DFT results

## monoclinic Ga3ZnLa3 [C2/m]
r²SCAN results
unit-cell volume: 717.6 Å³
number of formula units Z: 4
volume per atom: 25.63 Å³

## monoclinic Re2Mn5O12 [C2/m]
PBE+U results
conventional cell volume (38 atoms): 462.5 Å³
volume per atom: 12.17 Å³

## monoclinic WV8In7O28 [C2]
r²SCAN results
unit cell volume: 1165 Å³
number of atoms in the cell: 88
volume per atom: 13.24 Å³

## YScAl2O6 [I41/a]
r²SCAN results
unit cell volume: 1757 Å³
number of atoms in the cell: 160
volume per atom: 10.98 Å³

## rhombohedral IrNaF6 [R-3]
CHGNet 0.3.0 (machine-learned potential) results
volume of the conventional unit cell (hexagonal axes): 378.9 Å³
number of atoms in the cell: 24
volume per atom: 15.79 Å³

## orthorhombic AlB3N3As [Imm2]
GFN1-xTB (tight binding) results
remark: doubtful: it relaxed to a cell whose proportions differ from the given one's by over 8%
unit cell volume: 172.1 Å³
number of atoms in the cell: 16
volume per atom: 10.75 Å³

## Sc2HfTe4 [Cmmm]
r²SCAN results
cell volume V (14 atoms): 393.6 Å³

## monoclinic TaHfCa2O6 [P21/c]
r²SCAN results
volume of the conventional unit cell (20 atoms): 249.0 Å³

## HP-CsB5O8
HSE06 results
conventional cell volume (Z = 4): 660.2 Å³
volume per atom: 11.79 Å³

## rhombohedral PbMgN2 [R-3m]
PET-OMat-S+D3(BJ) (machine-learned potential) results
volume of the conventional unit cell (hexagonal axes, Z = 3): 148.9 Å³

## hexagonal VSb [P6/mmm]
r²SCAN results
cell volume V: 116.3 Å³
number of atoms in the cell: 6
volume per atom: 19.38 Å³

## tetragonal HfZrBa2O6 [P4/mmm]
SevenNet-l3i5+D3(BJ) (machine-learned potential) results
unit-cell volume: 148.9 Å³
number of formula units Z: 1
volume per atom: 14.89 Å³

## tetragonal RuWN [P4/nmm]
PET-OMAD-S (machine-learned potential) results
cell volume V (6 atoms): 68.31 Å³

## Sr2Ni4MgZn5 [Cmmm]
r²SCAN results
cell volume V: 407.1 Å³
number of atoms in the cell: 24

## tetragonal Ag2MgSiS4 [I-42m]
PET-MAD-S 1.6+D3(BJ) (machine-learned potential) results
unit cell volume (16 atoms): 340.7 Å³

## trigonal Ag3NaC2O6 [P-3m1]
PBEsol+D3 results
unit cell volume: 151.2 Å³
number of atoms in the cell: 12